{"compound": "Ge2Si", "space_group": "Cm", "system": "point defect V_Ge^0 (site 1 of 8), 72-atom simulation cell, Ge-rich chemical potentials", "method": "LDA", "remark": "doubtful: it includes the strain energy of another functional's geometry", "E_f [eV]": 3.00}
{"compound": "IrInSn3", "space_group": "Pmma", "method": "r2SCAN", "first-neighbor distance r(Ir–Sn) [angstrom]": 2.72, "first-neighbor distance r(Ir–In) [angstrom]": 2.78}
{"compound": "NiCo3As3S5", "space_group": "R3", "method": "r2SCAN", "V_zz at the Ni nucleus [×10²¹ V/m²]": -2.39, "Ni-site field-gradient asymmetry parameter": 0.00, "magnitude of the Ni quadrupole coupling constant [MHz]": 9.35, "highest zero-field quadrupole resonance frequency of the Ni nuclei [MHz]": 4.68, "V_zz at the Co nucleus [×10²¹ V/m²]": 3.43, "Co-site field-gradient asymmetry parameter": 0.83}
{"compound": "K4Np3PuS8", "space_group": "R-3m", "method": "r2SCAN+rVV10 shifted to the HSE06 gap", "calculated onset–gap separation (E_onset − E_gap) [eV]": 0.04, "direct absorption onset at α = 10 μm⁻¹ [eV]": 1.76, "absorption coefficient at 589 nm from direct transitions [per μm]": 17, "ideal PCE at 0.5 μm absorber thickness (direct transitions only) [%]": 31.5}
{"compound": "TlCa7W8O32", "space_group": "P-4", "method": "r2SCAN+U+rVV10", "average volume per atom [Å^3/atom]": 12.9}
{"compound": "a-AlN", "system": "point defect H_i, averaged over sites", "method": "HSE06", "remark": "this method failed its lab check in oxides; a learned potential made the glass; only 1 of 6 sites gave a value", "effective correlation energy U for charge state 0 [eV]": -0.78}
{"compound": "germanium selenide", "space_group": "R-3m", "method": "r2SCAN with spin–orbit coupling", "remark": "The undoped crystal's own electrons and holes change the coefficient by 10 μV/K or more up to 10¹⁹ per cm³ at 300 K, up to 10²⁰ at 600 K and up to 10²⁰ at 900 K, and the second set's often at heavier doping and lower temperature too. Those values, of which some even have their sign reversed, hang on the gap, and on giving electrons and holes the same relaxation time. r2SCAN usually makes a gap too narrow. HSE06 gives these bands a gap of 0.23 eV", "300 K conductivity-to-relaxation-time ratio (undoped) [×10¹⁸ per Ω m s]": 0.41, "600 K conductivity-to-relaxation-time ratio (undoped) [×10¹⁸ per Ω m s]": 2.8, "900 K conductivity-to-relaxation-time ratio (undoped) [×10¹⁸ per Ω m s]": 6.8}
{"compound": "Sr4Sn4O11", "space_group": "Pm", "method": "r2SCAN with spin–orbit coupling", "remark": "The undoped crystal's own electrons and holes change the coefficient by 10 μV/K or more up to 10¹⁹ per cm³ at 600 K and up to 10²⁰ at 900 K, and the second set's often at heavier doping and lower temperature too. Those values, of which some even have their sign reversed, hang on the gap, and on giving electrons and holes the same relaxation time. r2SCAN usually makes a gap too narrow. HSE06 gives these bands a gap of 0.64 eV", "electrical conductivity divided by relaxation time (undoped, third-best conducting axis, 300 K) [×10¹⁸ per Ω m s]": 0.0034, "electrical conductivity divided by relaxation time (undoped, third-best conducting axis, 600 K) [×10¹⁸ per Ω m s]": 0.18, "electrical conductivity divided by relaxation time (undoped, third-best conducting axis, 900 K) [×10¹⁸ per Ω m s]": 0.82}
{"compound": "Li2MnSnSe4", "space_group": "I-4", "system": "+1.5% biaxial strain in the (110) plane", "method": "PBEsol+DMFT", "largest local d moment surviving at long times in the paramagnet [μ_B]": 4.799, "largest instantaneous d-shell moment m_inst [μ_B]": 4.820}
{"compound": "Sr5(AsO4)3F", "space_group": "P63/m", "system": "electrons", "method": "r2SCAN with spin–orbit coupling", "peak thermoelectric power factor per relaxation time at room temperature [×10¹⁰ W/(m K² s)]": 2.8, "peak thermoelectric power factor per relaxation time at 600 K [×10¹⁰ W/(m K² s)]": 7.7, "peak thermoelectric power factor per relaxation time at 900 K [×10¹⁰ W/(m K² s)]": 14}
{"compound": "Ca3In5Br12", "space_group": "P-62m", "method": "r2SCAN+rVV10", "Drude plasma energy ħΩ_p [eV]": 1.26, "Fermi velocity v_F (rms) [×10⁵ m/s]": 3.34, "ρ_0λ product [×10⁻¹⁶ Ω m²]": 106, "min. plasma freq. [eV]": 0.72, "largest principal plasma frequency [eV]": 1.93, "resistivity–mean free path product along the best axis [×10⁻¹⁶ Ω m²]": 47.6}
{"compound": "Pd8InSi2", "space_group": "C2/m", "method": "r2SCAN", "first-neighbor distance r(Pd–Si) [angstrom]": 2.37, "first-neighbor distance r(Pd–In) [angstrom]": 2.66}
{"compound": "MgVO3", "space_group": "Cmcm", "system": "uniaxial [001] strain of -3%", "method": "PET-OMat-S+D3(BJ) (machine-learned potential)", "lowest optical-branch frequency at the BZ center (negative for an imaginary mode) [cm-1]": 80.29}
{"compound": "LaAu4GaAl8", "space_group": "I4/mmm", "method": "r2SCAN", "Drude plasma energy ħΩ_p [eV]": 4.59, "Fermi velocity v_F (rms) [×10⁵ m/s]": 7.40, "ρ_0λ product [×10⁻¹⁶ Ω m²]": 19.1, "min. plasma freq. [eV]": 3.07, "largest principal plasma frequency [eV]": 5.19, "resistivity–mean free path product along the best axis [×10⁻¹⁶ Ω m²]": 15.4}
{"compound": "TaAl5", "space_group": "Cm", "method": "LDA", "average volume per atom [Å^3/atom]": 15.7}
{"compound": "Zn3InAlSe6", "space_group": "R3", "system": "(0001)-plane biaxial strain: -1.5%", "method": "LDA", "hole eff. mass (directional harmonic avg.) [m0]": 0.660}
{"compound": "Zn3Al3Si2TaO14", "space_group": "P321", "method": "r2SCAN-L", "formation enthalpy [eV/atom]": -2.55}
{"compound": "Ta3Sb(PO4)6", "space_group": "R3", "method": "r2SCAN", "maximum polar-mode LO frequency ω_LO [cm-1]": 1250}
{"compound": "Mg2LaTaO6", "space_group": "R-3", "system": "pressure: 5 GPa", "method": "PBEsol", "median photon energy of the optical transitions [eV]": 8.052}
{"compound": "Na2AgMnF8", "space_group": "Cmmm", "method": "r2SCAN+U", "splitting between the top valence band and the next same-spin band [eV]": 0.60}
{"compound": "La3O4Te", "space_group": "P4/mmm", "method": "r2SCAN", "number of electrons in occupied 5d states per La atom": 1.3, "occupied La 5d band center relative to the Fermi level [eV]": -1.76, "number of electrons in occupied 4f states per La atom": 0.2, "occupied La 4f band center relative to the Fermi level [eV]": -0.88, "number of electrons in occupied 2p states per O atom": 4.7, "occupied O 2p band center relative to the Fermi level [eV]": -1.23}
{"compound": "Ti4Ta2Ge5", "space_group": "Ibam", "method": "PBEsol+DMFT at 600 K with a fixed double counting, paramagnetic", "paramagnetic DMFT band gap [eV]": 0.0, "DMFT mass renormalization": 1.17, "Sommerfeld constant per formula unit calculated within DMFT [mJ/(mol K²)]": 18.3, "largest single-axis instantaneous local moment from dynamical mean-field theory [μ_B]": 1.64, "largest screened local moment along one axis from paramagnetic DMFT [μ_B]": 0.18}
{"compound": "strontium trisulfide", "space_group": "P-421m", "system": "point defect V_S, Wyckoff 4e, x = 0.18, y = 0.68, z = 0.47", "method": "HSE06", "remark": "further charges may be stable", "donor level (+/0) above E_v [eV]": 0.31, "donor level (+/0) below E_c [eV]": 2.28, "acceptor level (0/-) above E_v [eV]": 2.40, "acceptor level (0/-) below E_c [eV]": 0.19}
{"compound": "V3WS6", "space_group": "P6322", "method": "r2SCAN", "⟨V_Bader⟩(W) [Å^3]": 13.9, "⟨V_Bader⟩(V) [Å^3]": 9.4, "⟨V_Bader⟩(S) [Å^3]": 19.9}
{"compound": "YTe2", "space_group": "P4/nmm", "system": "(111) slab, outermost layer Y, subsurface Te", "method": "r2SCAN+rVV10", "WF [eV]": 4.55}
{"compound": "Ti2TaMoC3", "space_group": "P-1", "system": "(010)-plane biaxial strain: -1%", "method": "HSE06", "calculated E_g [eV]": 0.00}
{"compound": "Mg2IrSi2", "space_group": "C2/m", "method": "r2SCAN", "worst-axis resistivity scaling figure of merit ρ_0 × λ [×10⁻¹⁶ Ω m²]": 30.8}
{"compound": "Ca2Zn3Ga4Sn", "space_group": "C222", "system": "Cd substituting for Zn (8-fold site), 1 in 9", "method": "BEEF-vdW", "DOS within ~0.4 eV of E_F [states/eV per atom]": 0.269}
{"compound": "Ti2VFe", "space_group": "P4/mmm", "method": "r2SCAN", "remark": "metallic, and in good metals electrons carry most of the heat", "B/G": 1.97, "longitudinal sound velocity [km s⁻¹]": 6.47, "transverse speed of sound [km s⁻¹]": 3.56, "average acoustic velocity [km s⁻¹]": 3.97, "Debye temp. [K]": 486, "minimum lattice thermal conductivity κ_min [W/(m·K)]": 1.3}
{"compound": "BaNbF6", "space_group": "Fm-3m", "method": "PET-MAD-S 1.6 (machine-learned potential)", "formation enthalpy [eV/atom]": -3.57}
{"compound": "Zn5S3SeTe", "space_group": "R3m", "system": "+3% equibiaxial strain in (10-10), other strain components zero", "method": "PBEsol", "remark": "without LO-TO splitting", "highest optical phonon frequency at Γ [cm-1]": 305}
{"compound": "KCrV2O7", "space_group": "P2/c", "method": "r2SCAN+U", "mean K on-site force constant [N/m]": 30, "mean Cr on-site force constant [N/m]": 358, "mean V on-site force constant [N/m]": 626, "mean O on-site force constant [N/m]": 257}